{"formula": "BaAu2S4O16", "sg": "C2/m", "xc": "hybrid DFT (HSE06)", "electronic dielectric constant": 2.75, "index of refraction (n)": 1.66, "n_max − n_min": 0.368, "below-bandgap Fresnel reflectance": 0.061, "electronic polarizability volume [Å³ per formula unit]": 33.4}
{"formula": "V2AgS4", "sg": "C2/m", "xc": "DFT (r2SCAN)", "remark": "metallic, and in good metals electrons carry most of the heat", "K/μ": 3.42, "compressional wave velocity [km s⁻¹]": 4.54, "transverse elastic wave velocity vt [km s⁻¹]": 2.08, "average acoustic velocity [km s⁻¹]": 2.35, "θ_Debye [K]": 266, "κ_min [W/(m K)]": 0.70}